## monoclinic Pt2ZnNa2O6 (C2/m)
r2SCAN meta-GGA results
mean Bader basin volume V_Bader of Na: 8.1 Å^3
mean Bader basin volume V_Bader of Zn: 9.1 Å^3
mean Bader basin volume V_Bader of Pt: 13.1 Å^3
mean Bader basin volume V_Bader of O: 13.3 Å^3

## LiCaBr3Cl2 (Pnma)
r2SCAN meta-GGA results
computed band gap: 2.1 eV